First-principles data

We ran DFT (r2SCAN) on Y3Pd5Ag (P63/mcm) and found that its EFG tensor eigenvalue Vzz for Y is 3.61 ×10²¹ V/m², its Y quadrupolar asymmetry parameter ηQ is 0.60, its EFG tensor eigenvalue Vzz for Ag is -1.53 ×10²¹ V/m² and its Ag quadrupolar asymmetry parameter ηQ is 0.00.
When Ti3Ta2Mn3 (Immm) is calculated with DFT (r2SCAN), the Ti 3d electron count per atom (filled states) is 2.9, the occupied Ti 3d band center relative to the Fermi level is -1.61 eV, the Ta 5d electron count per atom (filled states) is 4.2, the occupied Ta 5d band center relative to the Fermi level is -2.00 eV, the Mn 3d electron count per atom (filled states) is 5.8 and the occupied Mn 3d band center relative to the Fermi level is -2.14 eV.
We ran r2SCAN+rVV10 on Fr2LiGdI6 (Fm-3m) and found that its average Fr Bader charge is 0.85 e, its average Li Bader charge is 0.91 e, its average Gd Bader charge is 1.87 e and its average I Bader charge is -0.75 e.
We ran PET-MAD-S 1.6 (machine-learned potential) on the (010) surface of AuZn5 (P21/m) (8.0 Å film) (remark: doubtful) and found that its surface energy per unit area is 0.91 J/m2.
When the (001) facet of InCrO3 (Pnma) (thickness t = 7.7 Å) is calculated with hybrid DFT (HSE06) (remark: not the ground state), the largest local magnetic moment (spin contribution) is 2.579 μ_B.
We ran mBEEF on NbV2SiC4 (P3m1) and found that its E_f is 0.06 eV/atom.
When ScWFe4 (F-43m) is calculated with DFT (r2SCAN), the absorptive part of the interband relative permittivity at 0.5 eV is 46, the absorptive part of the interband relative permittivity at 0.75 eV is 25, the absorptive part of the interband relative permittivity at 1 eV is 30, the absorptive part of the interband relative permittivity at 1.25 eV is 35, the absorptive part of the interband relative permittivity at 1.5 eV is 44 and the absorptive part of the interband relative permittivity at 2 eV is 35.
We ran DFT (r2SCAN) on Pt4Cu5Al (P-1) and found that its ρλ product along the least favorable axis is 13.0 ×10⁻¹⁶ Ω m².
When Co4Pd4Pt5 (I4/m) is calculated with DFT-PBEsol, the theoretical Eg is 0.00 eV.
We ran r2SCAN+U on LaEuCoH6 (F-43m) and found that its Curie point temperature is 112 K, its T_ord (mean field) is 177 K, its Curie-Weiss temperature θCW is 128 K and its bandwidth of the spin-wave dispersion is 74 meV.
When Ca2Rh3Ni (R-3m) (+1% uniaxial strain along [1-100]) is calculated with DFT (r2SCAN), the theoretical Eg is 0.00 eV.
We ran r2SCAN+SOC on MgPt2In (P4/mmm) and found that its mean density of states in a window of roughly ±0.4 eV centred on EF is 0.272 states/eV per atom.
When Cu incorporated on the Ca sublattice in CaO3 (Aea2) is calculated with the study of a defect (r2SCAN, against HSE06's band edges), the E_form (mid-gap Fermi level, growth conditions favoring the defect) is 1.00 eV and the ΔHf of the defect at EF = E_VBM + Eg/2 on its energetically preferred site, in its most favorable growth limit is 1.00 eV.
When Mg6AgIn (P-6m2) is calculated with DFT (r2SCAN), the ρλ product along the least favorable axis is 15.5 ×10⁻¹⁶ Ω m².
We ran hybrid DFT (HSE06) on K3Li2F7 (P2/m) and found that its max abs(m) in F atomic spheres is 0.48 μ_B.
We ran DFT (r2SCAN) on ScMg2Pd (Cmcm) and found that its atomic volume is 20.1 Å³ per atom.
When the (001) facet of LuWO4Cl (P-1) (O-terminated, with W beneath, from the bulk band edges) is calculated with DFT (r2SCAN), the conduction band minimum below the vacuum level is 4.71 eV.
When body-centered cubic Mo(100) on hexagonal GaN(10-10) is calculated with r2SCAN+rVV10 with HSE06 band edges (remark: this method failed a lab check: a barrier's change between two metals on one substrate), the n-type Schottky barrier is 1.16 eV and the p-type Schottky barrier is 2.04 eV.
When Pd4AuSe8 (F-43m) is calculated with DFT (r2SCAN), the E_f is -0.26 eV/atom.
When RbSrBi6 (Fm-3m) is calculated with r2SCAN+rVV10, the theoretical Eg is 0.00 eV.
When Li2AtBr (P3m1) is calculated with r2SCAN+rVV10, the theoretical minimum direct energy gap is 3.67 eV, the theoretical band gap in the presence of spin-orbit coupling is 2.77 eV and the theoretical min. direct gap (incl. SOC) is 2.77 eV.
When Sn4AlC2Se (P-6m2) is calculated with RPA@r2SCAN, the E_f is 0.60 eV/atom.
We ran DFT (r2SCAN) on Ca2SeS (P4/mmm) (remark: without LO-TO splitting) and found that its highest-frequency Γ mode without LO–TO splitting is 222 cm^-1.
When Hf2Co3Al (P63/mmc) is calculated with DFT (r2SCAN), the plasma frequency is 2.94 eV, the √⟨v_F²⟩ is 2.34 ×10⁵ m/s, the λ × ρ0 is 14.5 ×10⁻¹⁶ Ω m², the minimum unscreened plasma frequency is 2.44 eV, the maximum Drude plasma frequency is 3.76 eV and the ρλ along the most favorable axis is 9.65 ×10⁻¹⁶ Ω m².
We ran AM05 on TiMnCoGa (F-43m) and found that its net magnetic moment μ is 0.23 μB per atom.
When delafossite CuAlO2 (R-3m) (uniaxial strain ε = -0.8% along [11-20]) is calculated with DFT-PBEsol, the theoretical minimum direct energy gap is 2.509 eV.
We ran HSE06+D3(BJ) on H2ZnF4 (C2/m) and found that its theoretical minimum direct energy gap is 6.986 eV.
When CsF3 (R-3m) is calculated with DFT (r2SCAN), the Cs 5p electron count per atom (filled states) is 5.9, the Cs 5p-band center vs. VBM (occupied states) is -4.01 eV, the F 2p electron count per atom (filled states) is 5.3 and the F 2p-band center vs. VBM (occupied states) is -1.42 eV.
We ran SCAN+rVV10 on the (101) surface of Ti3Mo2Al (P4/mmm) (12.1 Å film) (remark: doubtful: it includes the strain energy of another functional's geometry) and found that its surface energy per unit area is 2.70 J/m2.
We ran SOGGA on FePt9Cu2 (P4/mmm) and found that its net magnetic moment μ is 0.33 μB per atom.
We ran r2SCAN+U+rVV10 on Rb2Fe2Cl7 (C2/m) and found that its theoretical minimum direct energy gap is 0.97 eV.
We ran PET-OMat-S+D3(BJ) (machine-learned potential) on CsCl-type KH (under biaxial strain of -2.4% in the (001) plane) and found that its lowest Γ-point phonon frequency excluding acoustic modes (imaginary reported as negative) is 496.4 cm^-1.